Simulation summary

With r2SCAN+rVV10, we obtain for Ta-terminated ε-Fe2N-structured ditantalum nitride (10$\bar{1}$1) covered by iridium (001) an interfacial separation of 1.51 Å. With r²SCAN, we obtain for the V$_{\mathrm{P}}^{0}$ defect (site 1 of 2) in In$_3$Ga$_3$P$_2$Sb$_4$ (#8) (relative to the pure elements, supercell of 36 atoms) a formation enthalpy of 1.69 eV. Calculations on NaTlCd2O4 (I4/mmm) with r²SCAN yield an energy above the convex hull of 17 meV/atom, an E$_{coh}$ of 3.30 eV atom⁻¹, a mass per unit volume of 8.21 g/cm3 and an E$_{form}$ (SOC) of -1.203 eV atom⁻¹. With r2SCAN+U, we obtain for a (101) slab of Ba$_2$CrO$_4$ (#62) (outermost layer 2 O, subsurface Ba) an on-site magnetic moment μ of the outermost Cr atoms of 1.47 μ_B. Calculations on Ta2CrIr (P4/mmm) (-1.2% biaxial strain in the (001) plane) with r²SCAN yield a min. optical phonon freq. at Γ (imag. as negative) of 111.3 cm⁻¹. With r²SCAN, we obtain for chalcopyrite BeSiAs$_2$ (calculated at 300 K) a lattice thermal conductivity along the a axis of 120 W m-1 K-1, a κ$_L$ along b of 120 W m-1 K-1 and a lattice thermal conductivity along [001] of 120 W m-1 K-1. Calculations on Ti$_2$PdN (#160) with r²SCAN yield an unscreened free-carrier plasma energy ħω_p of 3.34 eV, a minimum unscreened plasma energy over polarizations of 2.09 eV, a lowest plasmon frequency of 12.67 eV, a −Re(ε)/Im(ε) at a wavelength of 633 nm of 0.11, a solar absorptivity of the opaque material of 41 % and a luminous transmittance T$_{lum}$ for a 10 nm thin film of 26 %. Calculations on an atomically thin sheet of PbZnTe$_2$ (#160) (1-layer) with r2SCAN+D3(BJ) (remark: doubtful) yield a surface electron affinity of 4.08 eV. Calculations on SrFe(PO4)2 (P-1) with r2SCAN+U yield a mean net atomic charge of Sr from Bader analysis of 1.72 e, a mean net atomic charge of Fe from Bader analysis of 1.99 e, a mean net atomic charge of P from Bader analysis of 3.87 e and a mean net atomic charge of O from Bader analysis of -1.43 e. Calculations on CaO$_2$ (#15) with r²SCAN yield a shear modulus G of 47.5 GPa, a Young's modulus of 123 GPa, a Poisson ratio (ν) of 0.29, a mass per unit volume of 3.15 g/cm3, a bulk modulus B of 98.6 GPa and a universal elastic anisotropy (A$_U$) of 0.27. Experiment gives CaO2 (I4/mmm) a density of 3.23 g/cm³. With MACE-MPA-0 (machine-learned potential), we obtain for a (110) slab of Zr$_5$C$_2$N$_3$ (#139) (slab thickness = 6.9 Å) a specific surface energy of 1.74 J/m². With HSE, we obtain for K$_2$AgPbF$_8$ (#2) a calculated smallest direct gap of 3.59 eV and a bandgap calculated with spin–orbit coupling (SOC) of 2.77 eV. Calculations on HgGa$_4$Sb$_4$Se (#160) with GW (G₀W₀@HSE06) yield a calculated smallest direct gap of 0.62 eV, a Z(VBM) of 0.77 and a QP weight at the CBM of 0.78. With HSE, we obtain for Ge$_3$P$_4$ (#215) a calculated energy band gap of 0.78 eV. Calculations on C18H14ClN3O3 (P-1) with r2SCAN+rVV10 shifted to the HSE06 gap yield a n (λ = 589 nm, E at 47° to c) of 1.64, a refractive index n at 53° from [100] (λ = 589 nm) of 1.93 and a refractive index at 589 nm for light polarized at 31° to b of 1.96. Calculations on ScHfRuGa (#99) with r²SCAN yield a ρλ along the worst axis of 41.6 ×10⁻¹⁶ Ω m². Calculations on Tl$_4$SnSe$_3$ (#140) with HSE (remark: without spin-orbit coupling) yield a calculated energy band gap of 0.00 eV. Calculations on K₂AgMnBr₆ (#12) with r2SCAN+U+rVV10 yield a formation energy of -1.27 eV atom⁻¹. With r²SCAN, we obtain for Sc$_2$TiMnSi$_2$ (#115) a magnetization of 0.15 T and a spin polarization P at the Fermi energy of -30 %. Calculations on chalcopyrite ZnGeSb$_2$ (calculated at 600 K) with r2SCAN+rVV10 yield an ω at 50% κ$_{ph}$ accumulation (100 nm grains) of 51 cm⁻¹ and an ω at 90% κ$_{ph}$ accumulation (100 nm grains) of 105 cm⁻¹. Calculations on ordered Mg$_{0.2}$Cd$_{0.8}$O (#82) with r²SCAN yield a DOS effective mass m$_d$* of the conduction band of 0.16 m_0, an effective density of states at the conduction band edge at 300 K of 1.6e+18 per cm³, a m$_h$ of 2.3 m_0, a hole density-of-states effective mass of 4.6 m_0, an effective density of states at the valence band edge at 300 K of 2.5e+20 per cm³ and a valence-band separation E$_{v1}$ − E$_{v2}$ of 0.00 eV. Calculations on Ag$_5$InTe$_6$ (#12) with r2SCAN+rVV10 yield a V$_{zz}$ at the In nucleus of 8.18 ×10²¹ V/m², an EFG asymmetry (In) of 0.01, an abs(C$_Q$) for In of 153 MHz and a frequency of the uppermost In NQR line of 25.5 MHz. Calculations on Ba$_3$Mg$_2$Bi$_4$ (#12) with r2SCAN+rVV10 yield an energy above the convex hull of 68 meV/atom, an E$_{coh}$ of 3.14 eV atom⁻¹, a mass per unit volume of 6.65 g/cm3 and an E$_{form}$ (SOC) of -0.865 eV atom⁻¹. With HSE, we obtain for Cu3TaS4 (P-43m) a formation energy of -0.64 eV atom⁻¹. Calculations on S substituting for O (next to 4 Eu) in Eu2Sn2O7 (Fd-3m) (1 in 28) with r²SCAN yield a mean density of states in a window of roughly ±0.4 eV centred on E$_F$ of 0.226 states/eV per atom, a near-E$_F$ spin polarization of 98.94 %, a total magnetic moment per cell of 48 μ_B and a max. atomic spin moment m$_s$ of 5.943 μ_B. Calculations on Sr$_3$Zn$_4$Ge$_4$ (#71) with r²SCAN yield a ρλ along the worst axis of 137 ×10⁻¹⁶ Ω m². With r²SCAN, we obtain for W2Pd3Pt4 (C2/m) an intraband plasma frequency of 3.64 eV, a root-mean-square Fermi velocity of 4.40 ×10⁵ m/s, a product of resistivity and mean free path of 17.5 ×10⁻¹⁶ Ω m², a minimum plasma energy ħω_p of 2.99 eV, an ω$_p$,max of 4.01 eV and a ρ × λ (best axis) of 14.9 ×10⁻¹⁶ Ω m². With r²SCAN, we obtain for Ba$_2$Ag$_4$Zn$_3$Sn (#115) a mean net atomic charge of Ba from Bader analysis of 1.28 e, a mean net atomic charge of Ag from Bader analysis of -0.58 e, a mean net atomic charge of Zn from Bader analysis of -0.01 e and a mean net atomic charge of Sn from Bader analysis of -0.19 e. With r2SCAN+U, we obtain for NiCO$_4$ (#4) an onset of opposite-spin states below the top of the valence band of 0.01 eV and an energy separation between the spin-up and spin-down conduction band minima of 1.54 eV. With r2SCAN+rVV10 with HSE06 band edges, we obtain for Ni on In's site in In7AlAs8 (F-43m) (site 4a at 0 0 0) a N$_{unpaired}$ (q = 0) of 3 and a N$_{unpaired}$ (q = -1) of 2. Calculations on CsCuZrSe$_3$ (#63) with HSE06 + spin-orbit coupling yield an undoped Seebeck coefficient at 600 K of 123 uV/K. Calculations on RbCuBr$_3$ (#139) with r2SCAN+U+rVV10 yield a D(E$_F$) of 0.082 per eV per atom.